At the r²SCAN level, NaZn(CO₃)(OH) in #7 (temp. 300 K) shows a lattice thermal conductivity including grain-boundary scattering (100 nm grains) of 1.4 W/(m·K), a phonon thermal diffusivity of 0.61 mm²/s and a C_V of 2.49 MJ/(m³ K).